Simulation summary

| Formula | Space group | Method | Remark | Result |
|---|---|---|---|---|
| BiCa3PAs2 | P-6m2 | MACE-MPA-0 (machine-learned potential) | - | volume of the unit cell 251.0 Å³; number of atoms in the cell 7 |
| PbHg2SSe2 | P3m1 | HISS | - | cell volume 370.0 Å³; number of atoms in the cell 12 |
| AcCsTe2 | R-3m | DFT-r2SCAN | - | unit cell volume (hexagonal axes, Z = 3) 560.6 Å³ |
| SnTiAl4O10 | Amm2 | DFT (LDA) | - | conventional cell volume 332.6 Å³; number of atoms in the cell 32 |
| GaCo4Ti | F-43m | SevenNet-0 (machine-learned potential) | - | unit cell volume 294.8 Å³; number of atoms in the cell 24 |
| L12 SnPd3 | - | DFT-r2SCAN | - | cell volume V (Z = 1) 64.08 Å³; volume per atom 16.02 Å³ |
| ZnW2Se4 | Fd-3m | MS-B86bl | - | unit-cell volume 1170 Å³; number of formula units Z 8 |
| FrMnCl3 | P63/mmc | DFT-r2SCAN | not the ground state | unit-cell volume (Z = 2) 299.3 Å³ |
| ZnRhHf4 | P4/mmm | SG4 | - | unit-cell volume 111.8 Å³; number of atoms in the cell 6 |
| Mg2HgZnSeTe3 | Cm | PET-OMat-S (machine-learned potential) | - | unit-cell volume 514.0 Å³; number of formula units Z 2 |
| UGeSe4 | P2/m | r²SCAN+rVV10 | - | unit cell volume 166.1 Å³; number of formula units Z 1; volume per atom 27.69 Å³ |
| tungsten sulfoselenide (WSeS) | P-6m2 | DFT-r2SCAN | - | unit cell volume 122.2 Å³; number of atoms in the cell 6; volume per atom 20.37 Å³ |
| In4AuCuSc6 | I4/mmm | DFT-r2SCAN | - | unit cell volume 504.4 Å³; number of atoms in the cell 24 |
| Al2Mo3V3C4 | P-3m1 | PET-OMat-S (machine-learned potential) | - | cell volume 141.3 Å³; number of atoms in the cell 12; volume per atom 11.78 Å³ |
| Mo2SrO5 | P2/m | DFT-r2SCAN | - | unit cell volume 94.24 Å³; number of formula units Z 1 |
| MoWO6 | P3 | DFT-r2SCAN | - | unit-cell volume 358.8 Å³; number of formula units Z 3 |
| TlBS2 | R-3c | r²SCAN+rVV10 | - | volume of the unit cell (hexagonal axes) 1726 Å³; number of atoms in the cell 72; volume per atom 23.97 Å³ |
| ordered NiGe0.5Si0.5 | Pmm2 | MACE-MPA-0 (machine-learned potential) | - | conventional cell volume 49.48 Å³; number of atoms in the cell 4 |
| Al2AuMgBa | Imm2 | DFT-r2SCAN | - | conventional cell volume (10 atoms) 243.7 Å³ |
| 3R-MoS2 | R3m | DFT (LDA) | - | unit cell volume (hexagonal axes, Z = 3) 151.8 Å³ |
| GaSr2N | Cmcm | DFT-HSE06 | - | cell volume (Z = 4) 396.6 Å³ |
| SrHOBr | P63mc | SCAN+rVV10 | - | cell volume V (8 atoms) 158.1 Å³; volume per atom 19.76 Å³ |
| Cu3PdP4O14 | P1 | r²SCAN+rVV10 | - | unit cell volume 249.0 Å³; number of atoms in the cell 22 |
| Pb2MgSSe2 | P3m1 | PET-OMat-S (machine-learned potential) | - | unit cell volume (6 atoms) 155.0 Å³; volume per atom 25.84 Å³ |
| Al2InNP2 | I-4m2 | MACE-MPA-0+D3(BJ) (machine-learned potential) | - | unit cell volume (12 atoms) 210.8 Å³ |
| TiV2NbO8 | Cmmm | DFT-r2SCAN | - | unit cell volume 252.8 Å³; number of atoms in the cell 24 |
| Zr4PSe5 | C2/m | DFT-PBEsol | - | cell volume V (Z = 2) 444.0 Å³ |
| BaCaTi2O6 | Fm-3m | DFT-PBEsol | - | cell volume V 479.2 Å³; number of atoms in the cell 40; volume per atom 11.98 Å³ |
| Ni2BaSb2 | C2/m | r²SCAN+rVV10 | - | volume of the conventional unit cell (Z = 2) 226.7 Å³ |
| bismuth oxytelluride (Bi2O2Te) | I4/mmm | DFT-PBEsol | - | unit cell volume 198.8 Å³; number of atoms in the cell 10 |
| C6Br4O6Ru2 | C2/m | r²SCAN+rVV10 | - | unit-cell volume (36 atoms) 680.0 Å³; volume per atom 18.89 Å³ |
| Ge3AsP2 | C2/m | r²SCAN+rVV10 | - | unit cell volume (Z = 4) 532.8 Å³ |